Computed values

Crystal	Symmetry	Case	Method	Energy to create a vacancy of the most electronegative constituent [eV]	Vacancy-induced Δμ_tot [Bohr magnetons]
YNbSi	P4/nmm, No. 129	point defect V_{Si}×	r2SCAN	3.68	0.20